Within r2SCAN, Cs₄Zn₂PbGe [Amm2, #38] is found to have an electrons per atom (filled shells, Pb 6p) of 4.0, a band centre from the valence band top (filled shells, Pb 6p) of -1.03 eV, an electrons per atom (filled shells, Ge 4s) of 1.7, a band centre from the valence band top (filled shells, Ge 4s) of -7.53 eV, an electrons per atom (filled shells, Ge 4p) of 4.0 and a band centre from the valence band top (filled shells, Ge 4p) of -1.27 eV.
Within r²SCAN + spin-orbit coupling, electrons in Zr₂FePdSb₂ [I4̄2d, #122] (remark: The undoped crystal's own electrons and holes change the coefficient by 10 μV/K or more up to 10¹⁸ per cm³ at 600 K and up to 10¹⁹ at 900 K, and the second set's often at heavier doping and lower temperature too. Those values hang on the gap, and on giving electrons and holes the same relaxation time. HSE06 gives these bands a gap of 1.12 eV) is found to have a Seebeck coefficient at 900 K (doping 1e+18 per cm³) of -189 μV/K, a Seebeck coefficient at 900 K (doping 1e+19 per cm³) of -456 μV/K, a Seebeck coefficient at 900 K (doping 1e+20 per cm³) of -328 μV/K and a Seebeck coefficient at 900 K (doping 1e+21 per cm³) of -159 μV/K.
Within r2SCAN, Sr4PtAg3 [Pmm2] is found to have a permittivity at 633 nm (ε1) of -4.7 and a permittivity at 633 nm (ε2) of 11.
AgBiSbS4 [Imma] was studied in HSE06, where its calculated band gap equals 0.0 eV.
Hf₄S₅Te₃ [P3m1, #156] (in the unit cell of Ti₄S₅Te₃) was studied in rVV10, where its lowest optical phonon at the zone centre (negative if imaginary) equals 16.28 cm⁻¹.
Within r²SCAN+rVV10, CsYMgSe₃ [P2₁/m, #11] is found to have a volume of 32 Å³ per atom.
Within r²SCAN+U, natrochalcite-type NaNi₂Mo₂O₁₀H₃ is found to have an electrons per atom (filled shells, Ni 3d) of 8.2, a band centre from the valence band top (filled shells, Ni 3d) of -2.32 eV, an electrons per atom (filled shells, Mo 4d) of 3.4, a band centre from the valence band top (filled shells, Mo 4d) of -4.26 eV, an electrons per atom (filled shells, O 2p) of 4.9 and a band centre from the valence band top (filled shells, O 2p) of -2.88 eV.
InAl₃BAs₅ [R3m, #160] was studied in PBEsol, where its elastic constant C44 equals 33.20 GPa, its Poisson's ratio (Hill average) equals 0.286, its Vickers hardness (empirical estimate) equals 5.490 GPa, its longitudinal speed of sound in a polycrystal equals 5.263 km/s, its transverse speed of sound in a polycrystal equals 2.881 km/s and its elastic Debye temperature equals 341.1 K.
La4RuSe3 [P2/c] was studied in r²SCAN+rVV10, where its states at the Fermi level per eV per atom of its element (La 5d) equals 0.80, its states at the Fermi level per eV per atom of its element (La 4f) equals 0.077, its states at the Fermi level per eV per atom of its element (Ru 4d) equals 0.20 and its states at the Fermi level per eV per atom of its element (Se 4p) equals 0.072.
Within r2SCAN, Sr₅W₂N₇ [P1̄, #2] is found to have a hole mass (at 13° from a) of 7.3 m_e, a hole mass (at 15° from b) of 16 m_e and a hole mass (at 12° from the normal to the ab plane) of 36 m_e.
Within r²SCAN+rVV10 with HSE06 band edges, WSTe on GeBi2Te4 (remark: unreliable, as it has next to no gap) is found to have an electron barrier from the lower sheet into the upper of 1.64 eV.
MnCrTe3 [R-3] was studied in r²SCAN+rVV10, where its electrons per atom (filled shells, Mn 3d) equals 5.4, its band centre from the Fermi level (filled shells, Mn 3d) equals -3.57 eV, its electrons per atom (filled shells, Cr 3d) equals 4.9, its band centre from the Fermi level (filled shells, Cr 3d) equals -2.24 eV, its electrons per atom (filled shells, Te 5s) equals 1.8 and its band centre from the Fermi level (filled shells, Te 5s) equals -11.31 eV.
Within r2SCAN, the (0001) CaGaC₃ surface [P6₃/mmc, #194] is found to have a surface energy of 0.6 J/m².
A missing N atom adjacent to Si-site Mg in β-silicon nitride was studied in HSE06, where its net spin moment (charge +1) equals 0 μB, its net spin moment (charge -1) equals 0 μB, its net spin moment (charge -2) equals 1 μB and its net spin moment (charge -3) equals 0 μB.
Within r²SCAN+rVV10 with HSE06 band edges, the InSe(0001) (P6₃/mmc)/TbPO₄(100) interface (remark: 4f levels left out) is found to have a valence offset (film less substrate) of 3.09 eV and a conduction offset (film less substrate) of -3.70 eV.
Within r2SCAN, K₃ErSi₃O₈(OH)₂ [Pnma, #62] is found to have a hole mass (along c) of 4.7 m_e.
MgHg₄Te₅ [I4̄m2, #119] was studied in Boltzmann equation in the hybrid HSE06, where its share of the lattice thermal conductivity that is tunnelling between modes at 300 K by the Boltzmann equation in HSE06 equals 7.53 % and its mean width of the phonons, as a share of their frequency, at 300 K by the Boltzmann equation in HSE06 equals 4.71 %.
Within r2SCAN, MgBe₂P₂ [P3̄m1, #164] (600 K) is found to have a median free path (heat carriers) of 7.2 nm, a median speed (heat carriers) of 4.1 km/s and a median lifetime (heat carriers) of 1.9 ps.
Within r²SCAN+rVV10, NaTlO [Pmmn, #59] is found to have a hole density of states mass of 1.6 m_e, an effective density of valence states at 300 K of 5.1e+19 per cm³ and a distance to the next valence band of 1.54 eV.
CaCu2BS4 [I-42m] was studied in r2SCAN, where its field gradient Vzz (S) equals -9.52 ×10²¹ V/m², its field gradient's asymmetry (S) equals 0.43, its quadrupole coupling size (S) equals 16.0 MHz and its highest NQR line (S) equals 8.24 MHz.
Tl₃Re₂OCl₁₀ [I4/mmm, #139] was studied in r²SCAN+rVV10 shifted to the HSE06 gap, where its refractive index at long wavelengths equals 2.26, its electronic permittivity equals 5.13, its refractive index at 589 nm equals 2.47, its birefringence at long wavelengths equals 0.351, its birefringence at 589 nm equals 0.690 and its onset of direct absorption at 1 per μm equals 1.58 eV.
LaYAs₂ [R3̄m, #166] was studied in r²SCAN+rVV10, where its interband onset equals 0.52 eV, its sunlight absorbed by an opaque piece equals 63 %, its daylight through a 10 nm film equals 44 %, its width of hyperbolic range equals 0.00 eV and its mean interband ε2 from 800 to 2500 nm equals 8.4.
Within r²SCAN+U, Cs₃MoF₈ [I4̄2m, #121] is found to have a volume of 19 Å³ per atom.
The (121) surface of La3CoCu [P-1] (no spin) was studied in r2SCAN, where its surface energy equals 0.8 J/m².
Within MACE-MPA-0+D3(BJ) (machine-learned potential), La₆IrO₁₂ [R3̄, #148] (uniaxially strained by +0.8% along [0001]) is found to have a volume of 16 Å³ per atom.
Within HSE06, MgIn2Ga2 [P4/mbm] is found to have a density of states within about 0.2 eV of the Fermi level of 0.458 states/eV per atom.
Sr₃Mo₂N₆ [Imm2, #44] (600 K) was studied in r2SCAN, where its median speed (heat carriers along the best direction) equals 2.7 km/s and its median lifetime (heat carriers along the best direction) equals 3.1 ps.
Within r2SCAN, Na₃BiHg₂O₆ [C2/m, #12] is found to have a hole mass (along b) of 1.4 m_e, a hole mass (at 8° from the normal to the bc plane) of 7.0 m_e and a hole mass (at 8° from c) of 12 m_e.
Within r2SCAN, full-Heusler Sr₂AuBi is found to have a lowest optical phonon at the zone centre (negative if imaginary) of 37.57 cm⁻¹.
KPaGeO₅ [C2/c, #15] was studied in r2SCAN, where its calculated band gap equals 3.7 eV.
Within r²SCAN+rVV10, HPbSeCl [C2/m, #12] ((001) in-plane biaxial strain of -1.5%) is found to have a longest distance from Pb to its first shell of neighbours of 2.898 Å and a strain normal to the (001) plane of 3.999 %.
the (1 0 1) Ba₅CaMg₄ surface [P4/mmm, #123] (12.6-Å-thick slab) was studied in HSE06, where its calculated band gap equals 0.0 eV.